First-principles data

[GGA-PBEsol] FeNO4 in C2 (remark: doubtful): direction-averaged hole mass m_h (harmonic mean) = 4.191 m₀
[GGA-PBEsol] beta-MgMoO4 in C2/m, +4.5% uniaxial strain along [100] (remark: doubtful): direction-averaged hole mass m_h (harmonic mean) = 5.917 m₀
[GGA-PBEsol] Na2MgSnS4 in I-42m (remark: doubtful): direction-averaged hole mass m_h (harmonic mean) = 0.774 m₀
[r2SCAN+rVV10+SOC] CsBa2F5 (cesium barium fluoride) in I4/mmm: direction-averaged hole mass m_h (harmonic mean) = 3.901 m₀
[GGA-PBEsol] AcCuO6S in P312 (remark: doubtful): direction-averaged hole mass m_h (harmonic mean) = 5.415 m₀
[r2SCAN meta-GGA] Cu2AlGaO4 (copper aluminum gallium oxide) in P-3m1, 1 + 1 superlattice (remark: doubtful: two programs disagree under PBEsol): direction-averaged hole mass m_h (harmonic mean) = 4.164 m₀
[r2SCAN meta-GGA] ScGaN2 in P-3m1, on the lattice of InGaN2: direction-averaged hole mass m_h (harmonic mean) = 0.588 m₀, optical transition energy (median) = 5.564 eV
[MS0] GaNaO4Si in I-4 (remark: doubtful): direction-averaged hole mass m_h (harmonic mean) = 3.139 m₀
[GGA-PBEsol] AuS2I in C2221 (remark: doubtful): direction-averaged hole mass m_h (harmonic mean) = 1.244 m₀
[GGA-PBEsol] AsCrF6 in R-3 (remark: doubtful): direction-averaged hole mass m_h (harmonic mean) = 3.909 m₀
[AM05] Lu2TaNbO8 (lutetium tantalum niobium oxide) in I-4: direction-averaged hole mass m_h (harmonic mean) = 1.946 m₀
[r2SCAN+D3(BJ)] Sr5CaGa4As8 (strontium calcium gallium arsenide) in C2: direction-averaged hole mass m_h (harmonic mean) = 0.266 m₀, mixing enthalpy with respect to C2/c Ca3Ga2As4 and C2/c Sr3Ga2As4 = -7.716 meV/atom
[rVV10] LaFI2 in P63/mmc: direction-averaged hole mass m_h (harmonic mean) = 0.758 m₀, shear modulus (VRH average) = 14.34 GPa, polycrystalline Young's modulus (Hill) = 36.97 GPa, elastic constant C11 = 75.25 GPa, elastic constant C12 = 33.27 GPa
[GGA-PBEsol] CaMg3N6P2 in P1: direction-averaged hole mass m_h (harmonic mean) = 1.279 m₀, shear modulus (VRH average) = 78.26 GPa, polycrystalline Young's modulus (Hill) = 199.5 GPa, ν (Hill average) = 0.275, longitudinal wave velocity of the polycrystalline aggregate = 8.994 km/s
[r2SCAN meta-GGA] MgHg2ZnS4 (magnesium mercury zinc sulfide) in R3m: direction-averaged hole mass m_h (harmonic mean) = 0.314 m₀
[DFT-LDA] γ-GeMg2O4: direction-averaged hole mass m_h (harmonic mean) = 0.903 m₀
[vdW-DF3-opt2] BaO3 (barium oxide) in Aea2: direction-averaged hole mass m_h (harmonic mean) = 2.338 m₀
[GGA-PBEsol] Ga4SeS3Te2 in Cm: direction-averaged hole mass m_h (harmonic mean) = 0.507 m₀, ω_max(Γ) of the simulation cell = 363.4 cm⁻¹, mixing enthalpy with respect to I41md Ga2Se2Te and I41md Ga2S2Te = 0.220 meV/atom
[r2SCAN meta-GGA] In3Ga3AsN5 in Pm: direction-averaged hole mass m_h (harmonic mean) = 0.220 m₀
[GGA-PBEsol] double perovskite Ba2NbO6Y (remark: doubtful): direction-averaged hole mass m_h (harmonic mean) = 1.394 m₀
[r2SCAN+rVV10] ClISn in Pnma (remark: doubtful): direction-averaged hole mass m_h (harmonic mean) = 0.642 m₀
[GGA-PBEsol] YAlWO6 (yttrium aluminum tungsten oxide) in P312: direction-averaged hole mass m_h (harmonic mean) = 1.765 m₀, shear modulus (VRH average) = 76.05 GPa, polycrystalline Young's modulus (Hill) = 197.9 GPa, elastic constant C11 = 314.6 GPa, elastic constant C12 = 137.0 GPa
[GGA-PBEsol] Fe2Li2NbSn2Ta in P-4m2, 1 + 1 superlattice: direction-averaged hole mass m_h (harmonic mean) = 0.928 m₀
[DFT-LDA] NaTlI2 in R3m: direction-averaged hole mass m_h (harmonic mean) = 0.628 m₀